[r2SCAN] Pd2RhSb [P4/mmm, #123]: mean Bader charge (Pd) = -0.22 e, mean Bader charge (Rh) = -0.25 e, mean Bader charge (Sb) = 0.68 e
[r2SCAN] MoNb2Ta [Fm-3m, #225]: lowest optical phonon at the zone centre (negative if imaginary) = 166.7 cm⁻¹
[r2SCAN] Sr2YScS4 [P2/m]: states at the Fermi level = 0.40 per eV per atom
[r2SCAN] RuTi2V2 [I4/mmm, #139]: largest spin moment within a sphere = 1.52 μB
[r²SCAN+rVV10] C4H10N2 [P21/c, #14]: electron density of states mass = 6.5 m_e, effective density of conduction states at 300 K = 4.2e+20 per cm³, distance to the next conduction band = 0.44 eV, hole mass = 4.2 m_e, hole density of states mass = 6.4 m_e, effective density of valence states at 300 K = 4.1e+20 per cm³
[r2SCAN] InMgSc [P63/mmc, #194]: net moment = 0.03 μB/atom
[HSE06+BSE] CsIO6Pd [P312, #149]: energy of the lowest bright exciton = 2.257 eV
[r²SCAN+rVV10] Th4GeSe2S [P2/m]: energy of formation = -1.66 eV/atom
[r²SCAN+U] Ag4Ni3O10Sb2 [C2/m, #12], for T = 300 K: frequency below which heat is carried (50%) = 48 cm-1, frequency below which heat is carried (90%) = 186 cm-1
[r2SCAN] Ca3F2Sn [Cmcm, #63]: electron mass (along c) = 0.25 m_e, electron mass (along a) = 1.7 m_e, electron mass (along b) = 7.2 m_e
[r²SCAN+U] GeMn3O4 [Pmn21, #31]: energy above hull = 177 meV/atom, density = 4.53 g/cm³
[r²SCAN with hybrid band edges] a-Al0.9Ca0.1O1.45 gate dielectric on GaN (remark: a learned potential made the glass; this method failed a lab check: barrier for electrons): electron barrier = 2.231 eV
[HSE06] IrTa [Pnma, #62] (remark: doubtful: it includes the strain energy of another functional's geometry): energy of formation = -0.74 eV/atom
[r²SCAN+rVV10] Nb2SSe3 [P3m1, #156]: electrons per atom (filled shells, Nb 4d) = 4.0, electrons per atom (filled shells, Se 4p) = 4.3, band centre from the Fermi level (filled shells, Se 4p) = -2.97 eV, electrons per atom (filled shells, S 3p) = 4.4, band centre from the Fermi level (filled shells, S 3p) = -3.45 eV
[r²SCAN+U] Mn5O16Pb3V2 [P-3m1, #164]: elastic constant (C11) = 210 GPa, elastic constant (C12) = 94.5 GPa, elastic constant (C13) = 81.2 GPa, elastic constant (C33) = 196 GPa, elastic constant (C44) = 31.8 GPa, elastic constant (C14) = 0.8 GPa
[r2SCAN] B2C2Ca [P4/mbm, #127]: mean Bader charge (Ca) = 1.49 e, mean Bader charge (B) = 1.84 e, mean Bader charge (C) = -2.59 e
[CHGNet 0.3.0 (machine-learned potential)] keatite (O2Si) [P43212, #96], +1.5% [001] uniaxial strain, lateral dimensions fixed: energy relative to the unstrained cell = 0.888 meV/atom, uniaxial stress, positive in tension = 1.399 GPa
[r²SCAN+rVV10] Ca2Ge2Bi [Cmmm]: states at Fermi level with spin-orbit coupling = 0.35 per eV per atom
[r2SCAN] MnRh3Ge2 [P63/mmc]: interband ε2 (3 eV) = 14, interband ε2 (5 eV) = 8.3
[PBEsol] AlCuS4Zn2 [I-42m, #121]: bulk modulus = 84 GPa
[r2SCAN] ilmenite CdO3Ti [R-3, #148]: rms displacement at 298 K (Cd, c) = 0.083 Å, rms displacement at 298 K (Cd, perpendicular to c) = 0.079 Å, rms displacement at 298 K (Ti, c) = 0.072 Å, rms displacement at 298 K (Ti, perpendicular to c) = 0.067 Å, rms displacement at 298 K (O, c) = 0.086 Å, rms displacement at 298 K (O, perpendicular to c) = 0.079 Å
[r²SCAN+rVV10] Ba2PtS3 [Immm, #71]: interband ε2 (3 eV) = 2.4, interband ε2 (5 eV) = 6.1
[LDA] Cs2RbAgF6 [Fm-3m] (remark: doubtful: the cell is unstable against strain in DFT): shear modulus (Hill average) = 9.41 GPa, Young's modulus (Hill average) = 26.53 GPa, elastic constant C11 = 69.78 GPa, elastic constant C12 = 38.71 GPa, elastic constant C44 = 6.65 GPa, Poisson's ratio (Hill average) = 0.410
[PBEsol] Cu2RuTi [P4/mmm, #123]: bulk modulus = 200 GPa